Calculated properties

compound, functional, pinning factor S
junction between Au and the H-covered (110) face of GaP, PBEsol line-up and work functions (HSE06 valence edge cancels), 0.45